monoclinic C₁₂H₁₆Cl₂CuN₄O₄ [No. 14] by r²SCAN+rVV10 -> Cu magnetic moment 0.69 μ_B
orthorhombic MnCa₂Se₃ [No. 63] by r²SCAN+rVV10 -> calculated smallest direct gap 1.88 eV